Simulation summary

formula & space group & case & method & remark & result \\
\hline
YAgTe2 & P-421m & native tellurium interstitial & r2SCAN+rVV10 with HSE06 band edges & - & FWHM at 300 K of the luminescence from hole capture by a centre of charge -1 0.38 eV \\
orthorhombic BaF2 & - & strontium-on-barium substitution & r2SCAN with HSE06 band edges & further charges may be stable & free-to-bound emission linewidth at 300 K (electron capture in charge state +1) 0.99 eV \\
YAG (Y3Al5O12) & Ia-3d & native aluminum interstitial & r2SCAN with HSE06 band edges & further charges may be stable & FWHM at 300 K of the luminescence from hole capture by a centre of charge +2 0.92 eV \\
K4SnO4 & P-1 & vanadium-on-tin substitution & r2SCAN with HSE06 band edges & further charges may be stable; Its formation energy is below zero at every Fermi level, so either the crystal takes up this defect in bulk, or a competing phase that would limit it isn't listed & FWHM at 300 K of the luminescence from hole capture by a centre of charge 0 0.72 eV \\
BaAl4O7 & Pmn21 & native oxygen interstitial & r2SCAN with HSE06 band edges & further charges may be stable & free-to-bound emission linewidth at 300 K (electron capture in charge state -1) 1.01 eV \\
wurtzite-derived ZnSiN2 & - & lithium-on-zinc substitution & hybrid DFT (HSE06) & further charges may be stable & free-to-bound emission linewidth at 300 K (electron capture in charge state 0) 0.63 eV \\
Sr2Hf3O8 & C2/m & oxygen vacancy, atomic position 4i: 0.4, 0, 0.54 & r2SCAN with HSE06 band edges & further charges may be stable & FWHM at 300 K of the luminescence from hole capture by a centre of charge +1 0.65 eV \\
o-MgB12C2 & - & carbon vacancy & r2SCAN with HSE06 band edges & further charges may be stable & FWHM at 300 K of the luminescence from hole capture by a centre of charge -1 0.38 eV \\
ordered CdTe0.25Se0.75 & P-43m & selenium-on-cadmium antisite & r2SCAN+rVV10 with HSE06 band edges & further charges may be stable & free-to-bound emission linewidth at 300 K (electron capture in charge state +1) 0.39 eV \\
Ag2Ta4O11 & R-3c & Ti on Ta's site, site 18e at 0.36 0 0.25 & r2SCAN with HSE06 band edges & further charges may be stable & free-to-bound emission linewidth at 300 K (electron capture in charge state 0) 0.61 eV \\
sinoite (Si2ON2) & - & tin-on-silicon substitution & r2SCAN with HSE06 band edges & - & FWHM at 300 K of the luminescence from hole capture by a centre of charge -2 0.82 eV \\
GaAl2N3 & Cc & nitrogen-on-gallium antisite & r2SCAN with HSE06 band edges & - & free-to-bound emission linewidth at 300 K (electron capture in charge state +1) 0.63 eV \\
Lu(SeO3)F & P21/m & interstitial hydrogen & r2SCAN with HSE06 band edges & - & FWHM at 300 K of the luminescence from hole capture by a centre of charge 0 0.80 eV \\
MgGeN2 & I-42d & Li on Mg's site & r2SCAN with HSE06 band edges & further charges may be stable & free-to-bound emission linewidth at 300 K (electron capture in charge state 0) 0.54 eV \\
Sr2GaSbO6 & I4/m & Li on Sr's site & r2SCAN with HSE06 band edges & further charges may be stable & free-to-bound emission linewidth at 300 K (electron capture in charge state 0) 0.62 eV \\
ordered Cd0.25Zn0.75Se & P-43m & lithium-on-cadmium substitution & r2SCAN with HSE06 band edges & further charges may be stable & free-to-bound emission linewidth at 300 K (electron capture in charge state 0) 0.37 eV \\